First-principles data

| crystal | symmetry | system | method | result |
|---|---|---|---|---|
| C5H9NO2 | P212121 | - | r²SCAN+rVV10 shifted to the HSE06 gap | static index of refraction (electronic only) 1.61; optical dielectric constant 2.58; n(589 nm) 1.62; long-wavelength birefringence 0.068; Δn(589 nm) 0.072; Abbe number 69 |
| CuLiO2 | C2/m | temperature: 300, mass of: Li, mass: 23.0 | Boltzmann equation in PET-MAD, on a structure that the potential relaxed and DFT didn't, with Li's mass set to 23 | mean phonon thermal conductivity at 300 K from ML-potential Boltzmann transport with mass substitution on one element 9.94 W/(m K); κL along the highest-κL direction with one element's mass modified (BTE, MLIP, 300 K) 21.16 W/(m K); lowest directional κL at 300 K from the phonon Boltzmann transport equation using a machine-learning interatomic potential, with one element's mass modified 3.28 W/(m K); MLIP-BTE phonon thermal conductivity anisotropy factor (highest/lowest direction) at 300 K with one element's atomic mass modified 6.46; isotopically pure κ_lat at 300 K (orientational average, phonon BTE, machine-learned force field, mass substitution on one element) 10.16 W/(m K); average fractional linewidth Γ/ω at T = 300 K from the ML-potential phonon BTE with a fictitious mass for one atomic species 3.52 % |